PBE predicts that cubic Ti2IrGa (space group Fm-3m, #225) has a calculated bandgap of 0.00 eV. r2SCANh predicts that monoclinic RbBiW2O8 (space group C2/c, #15) has a calculated bandgap of 3.86 eV.